DFT results

H2BOF3·H2O (No. 14)
functional: r²SCAN+rVV10
unit cell volume (Z = 4): 326.4 Å³

Ca2OSb2Sr2 (No. 139)
functional: r²SCAN+rVV10
unit cell volume: 383.5 Å³
number of atoms in the cell: 14